Computed values

r²SCAN+rVV10 run on P-62m TaN(10-11) on Fddd Sc2S3(001) finished: shortest distance across the interface = 2.09 angstrom, interface dipole potential step ΔV = -0.27 eV
r²SCAN+rVV10 run on Fm-3m Rh(111) on P63/mmc WS2(0001) finished: shortest distance across the interface = 2.34 angstrom, interface dipole potential step ΔV = 0.466 eV
r²SCAN+rVV10 run on orthorhombic Y3Ge5(011) on a monoclinic InGa3N4(010) [wurtzite (11-20)] substrate finished: shortest distance across the interface = 1.95 angstrom, interface dipole potential step ΔV = -0.03 eV
r²SCAN+rVV10 run on Fm-3m Au(100) on P21/c HfO2(11-1) finished: shortest distance across the interface = 2.19 angstrom, interface dipole potential step ΔV = 0.44 eV
r²SCAN+rVV10 run on tetragonal NbPd3(112) on an orthorhombic AlInN2(010) [wurtzite (10-10)] substrate finished: shortest distance across the interface = 1.98 angstrom, interface dipole potential step ΔV = 1.07 eV
r²SCAN+rVV10 run on body-centered cubic Ta(110) on a tetragonal AgGaSe2(101) substrate finished: shortest distance across the interface = 2.56 angstrom, interface dipole potential step ΔV = -0.0785 eV
r²SCAN+rVV10 run on P-62m Pt2Ge(10-10) on F-43m ZnS(110) finished: shortest distance across the interface = 2.31 angstrom, interface dipole potential step ΔV = -0.152 eV
r²SCAN+rVV10 run on monoclinic HfTe3(10-1) on a tetragonal CuGaSe2(110) substrate finished: shortest distance across the interface = 2.57 angstrom, interface dipole potential step ΔV = -0.32 eV
r²SCAN+rVV10 run on tetragonal Ti5Te4(110) on a foordite SnNb2O6(100) substrate finished: shortest distance across the interface = 3.04 angstrom, interface dipole potential step ΔV = 0.18 eV
r²SCAN+rVV10 run on face-centered cubic Pt(110) on a tetragonal Bi2O2Se(103) substrate finished: shortest distance across the interface = 2.11 angstrom, interface dipole potential step ΔV = 0.886 eV
r²SCAN+rVV10 run on face-centered cubic Rh(111) on a hexagonal BaAgSb(0001) substrate finished: shortest distance across the interface = 2.89 angstrom, interface dipole potential step ΔV = 3.62 eV
r²SCAN+rVV10 run on tetragonal NbTe4(111) on a rhombohedral In6WO12(0001) substrate finished: shortest distance across the interface = 1.94 angstrom, interface dipole potential step ΔV = -0.14 eV
r²SCAN+rVV10 run on orthorhombic Ni3B(010) on a TaN(10-10) (P-62m) substrate finished: shortest distance across the interface = 1.86 angstrom
r²SCAN+rVV10 run on F-43m TaRuSb(110) on Pn-3m Cu2O(110) finished: shortest distance across the interface = 2.03 angstrom
r²SCAN+rVV10 run on cubic TiC(100) on a m-LaVO4(011) substrate finished: shortest distance across the interface = 2.00 angstrom, interface dipole potential step ΔV = 0.25 eV
r²SCAN+rVV10 run on P4/nmm PbBrF(001) on F-43m SiC(100), fit 2 finished: shortest distance across the interface = 2.31 angstrom
r²SCAN+rVV10 run on face-centered cubic Au(111) on an orthorhombic SrCaSn(001) substrate finished: shortest distance across the interface = 2.72 angstrom, interface dipole potential step ΔV = 2.58 eV
r²SCAN+rVV10 run on cubic Si(111) on a tetragonal ScPO4(100) substrate finished: shortest distance across the interface = 1.83 angstrom
r²SCAN+rVV10 run on Fm-3m TbAs(100) on P213 RuSi(100) finished: shortest distance across the interface = 2.43 angstrom, interface dipole potential step ΔV = -0.67 eV
r²SCAN+rVV10 run on I4/mmm La2BiO2(101) on F-43m ZnS(110) finished: shortest distance across the interface = 1.97 angstrom, interface dipole potential step ΔV = -2.61 eV
r²SCAN+rVV10 run on Fm-3m CoSi2(110) on Pnma CaMnO3(001) finished: shortest distance across the interface = 1.74 angstrom, interface dipole potential step ΔV = -0.14 eV
r²SCAN+rVV10 run on orthorhombic TiSi(210) on a monoclinic Ni3Sn4(100) substrate finished: shortest distance across the interface = 2.15 angstrom
r²SCAN+rVV10 run on cubic AuZn(110) on an orthorhombic Ge2ON2(110) substrate finished: shortest distance across the interface = 1.95 angstrom, interface dipole potential step ΔV = -0.20 eV
r²SCAN+rVV10 run on hexagonal ZrB2(10-11) on an orthorhombic CaSO4(001) substrate finished: shortest distance across the interface = 2.32 angstrom, interface dipole potential step ΔV = 0.416 eV
r²SCAN+rVV10 run on hexagonal C(0001) on a triclinic CaGe2O5(10-1) substrate finished: shortest distance across the interface = 2.81 angstrom, interface dipole potential step ΔV = -0.172 eV
r²SCAN+rVV10 run on face-centered cubic Al(111) on a monoclinic Ta2O5(100) substrate finished: shortest distance across the interface = 1.88 angstrom, interface dipole potential step ΔV = -0.43 eV
r²SCAN+rVV10 run on B2 NdHg(110) on a NaCl-type NaI(100) substrate finished: shortest distance across the interface = 3.23 angstrom, interface dipole potential step ΔV = 0.771 eV
r²SCAN+rVV10 run on I4/mmm Pt2Si(101) on F-43m ZnS(110) finished: shortest distance across the interface = 2.39 angstrom, interface dipole potential step ΔV = -0.251 eV
r²SCAN+rVV10 run on tetragonal Ti5Se4(100) on a cubic ZrO2(111) substrate finished: shortest distance across the interface = 1.87 angstrom, interface dipole potential step ΔV = 0.421 eV
r²SCAN+rVV10 run on monoclinic Y2MoO6(100) on a normal spinel MgIn2S4(100) substrate finished: shortest distance across the interface = 1.96 angstrom
r²SCAN+rVV10 run on fcc Cu(110) on an orthorhombic BiInO3(010) substrate finished: shortest distance across the interface = 1.94 angstrom, interface dipole potential step ΔV = 0.186 eV
r²SCAN+rVV10 run on monoclinic Ni3Sn4(100) on a monoclinic AsS2(100) substrate finished: shortest distance across the interface = 2.13 angstrom